Compound, Symmetry, System, Theory, Result
Ti2Fe3As2, R3m, -, DFT (r2SCAN), bulk elastic modulus 206 GPa
Ir₃Si₄, Pnma, -, DFT (r2SCAN), E_f -0.71 eV/atom
ZnBe₂S₃, Fdd2, free holes, HSE06 + SOC, absolute Seebeck coefficient S(T = 900 K) at doping level N = 1e+18 cm⁻³ 730 μV K⁻¹; absolute Seebeck coefficient S(T = 900 K) at doping level N = 1e+19 cm⁻³ 532 μV K⁻¹; absolute Seebeck coefficient S(T = 900 K) at doping level N = 1e+20 cm⁻³ 336 μV K⁻¹; absolute Seebeck coefficient S(T = 900 K) at doping level N = 1e+21 cm⁻³ 155 μV K⁻¹
SrDy₂S₄, Pnma, -, DFT (r2SCAN), E_f -2.46 eV/atom